HSE06 run on monoclinic Br6 Pu1 Y1 (C2, no. 5) finished: calculated Eg (1L) = 3.51 eV
r2SCAN+rVV10 run on scandium arsenide (100) [Fm-3m] on mercuric fluoride (100) [Fm-3m] (remark: this method failed a lab check: work of separation) finished: interfacial work of separation = 2.94 J/m²
r2SCAN run on rhombohedral Ni1 Ru2 Sc4 (R-3m, no. 166) finished: reflectivity for light of wavelength 450 nm = 44 %, reflectivity for light of wavelength 550 nm = 49 %, reflectivity for light of wavelength 633 nm = 52 %, reflectivity for light of wavelength 650 nm = 54 %
r2SCAN run on cubic Cs2 F6 Gd1 Tl1 (Fm-3m, no. 225) finished: energy above the convex hull = 36 meV atom⁻¹, energy of cohesion = 4.56 eV per atom, ρ = 5.36 g/cc, SOC-corrected formation energy = -3.269 eV per atom
r2SCAN run on cubic Mn3 Sn2 Ti3 (Pn-3m, no. 224), (210) surface plane finished: specific surface energy = 1.5 J/m²
PBEsol run on Cu2ZnSiS3Te (Cm), (010) surface, 7.5 Å film finished: surface electron affinity (EA) = 3.8 eV
r2SCAN+rVV10 run on tungsten(110) on a TaN-terminated tungsten carbide-type tantalum nitride (10−11) substrate finished: interfacial work of separation = 4.62 J/m², W_adh (upper limit 2 × metal surface energy) = 4.62 J/m², contact angle (CA) = 79.5 degrees, interface distance d_int = 1.96 angstrom
r2SCAN + SOC run on rhombohedral Co3 Fe1 Mg2 (R-3m, no. 166) finished: spin magnetization = 1.04 T
r2SCAN run on CaAgGa2 (Cmcm) finished: ε2 at 3 eV excluding the intraband (Drude) term = 12, ε2 at 5 eV excluding the intraband (Drude) term = 5.1
PBEsol run on Fe7Co (R-3m) finished: spin-resolved plasma frequency (majority channel) = 3.9 eV, majority-spin DOS at EF = 0.73 per eV per atom, EPC constant λ (majority spin) = 0.28, λtr (majority spin) = 0.29, spin-resolved plasma frequency (minority channel) = 3.4 eV, Fermi-level DOS of minority-spin electrons = 0.28 per eV per atom
r2SCAN run on amorphous Al65P22K8Ca5 oxide (remark: a learned potential made the glass) finished: dielectric constant κ (static) = 7.279
GFN1-xTB (tight binding) run on orthorhombic Al2 In2 N1 P3 (Amm2, no. 38), -1.5% isotropic strain within the (001) plane (remark: without LO-TO splitting) finished: highest optical phonon frequency at Γ = 403 cm-1
r2SCAN run on rhombohedral In2 S1 Sc2 (R-3m, no. 166) finished: unscreened intraband plasma energy = 4.46 eV, smallest principal value of unscreened ħω_p = 3.25 eV, lowest plasmon energy = 12.51 eV, plasmonic figure of merit −ε′/ε″ at 633 nm = 0.31, absorptance averaged over the solar spectrum in the opaque limit = 41 %, daylight transmittance of a 10 nm film = 31 %
r2SCAN+rVV10 with HSE06 band edges run on rhodium(001) on an yttrium disilicate (111) substrate finished: electron injection barrier = 2.75 eV
r2SCAN run on monoclinic La11 O24 Y5 (C2, no. 5) finished: electron effective mass = 0.69 m_0
r2SCAN+rVV10 run on silver hexafluoroantimonate (100) [Ia-3] on MgSe2(100) [Pa-3] finished: interfacial work of separation = 0.61 J/m², shortest interfacial contact distance = 2.02 angstrom, interface dipole potential step ΔV = -0.43 eV
HSE06 + SOC run on orthorhombic Ag1 Ca1 Sb1 (Pnma, no. 62), free carriers (electrons) finished: peak relaxation-time-normalized power factor at room temperature = 9.1 ×10¹⁰ W/(m K² s), peak relaxation-time-normalized power factor at 900 K = 54 ×10¹⁰ W/(m K² s)
r2SCAN run on trigonal As1 Pt1 (P-3m1, no. 164) finished: reflectivity for light of wavelength 450 nm = 64 %, reflectivity for light of wavelength 550 nm = 58 %, reflectivity for light of wavelength 633 nm = 52 %, reflectivity for light of wavelength 650 nm = 52 %
r2SCAN shifted to the HSE06 gap run on monoclinic Ba2 O6 Ru1 Th1 (C2/m, no. 12) finished: n (E ∥ b, λ = 589 nm) = 2.20, n (λ = 589 nm, E at 6° to c) = 2.22, refractive index (589 nm, nearly ⊥ bc plane) = 2.32
r2SCAN+rVV10 with HSE06 band edges run on orthorhombic Br6 Sr1 Th1 (Pmma, no. 51), Sr self-interstitial (Sr_i), Δμ at the growth limit of lowest defect ΔHf (remark: further charges may be stable) finished: charge-state +2 formation energy (EF at the VB maximum) = -4.91 eV, charge-state +1 formation energy (EF at the VB maximum) = -1.87 eV
r2SCAN run on orthorhombic La5 Ru1 Si2 (Pbam, no. 55) finished: unscreened intraband plasma energy = 2.14 eV, smallest principal value of unscreened ħω_p = 1.99 eV, lowest plasmon energy = 12.59 eV, absorptance averaged over the solar spectrum in the opaque limit = 46 %, daylight transmittance of a 10 nm film = 24 %, width of the hyperbolic frequency range = 0.00 eV
r2SCAN run on tetragonal Mo1 Nb4 Sb4 (I4/m, no. 87), (100) surface plane, terminated by Sb over Nb finished: work function Φ = 4.9 eV
r2SCAN run on tetragonal Fe1 Hf8 Sb5 Ti2 (I422, no. 97) finished: magnetic moment at the Ti site = -0.04 μ_B, magnetic moment at the Fe site = 2.51 μ_B
r2SCAN run on orthorhombic Ga2 S4 Zn1 (Imma, no. 74), (011) surface plane (remark: perhaps lowered by a distortion) finished: specific surface energy = 0.1 J/m²